(100)-oriented LaMg<sub>2</sub>Ni surface (space group Cmcm), outermost layer LaMg<sub>2</sub>Ni, subsurface LaMg<sub>2</sub>Ni
functional: r²SCAN
surface energy per unit area: 1.0 J m⁻²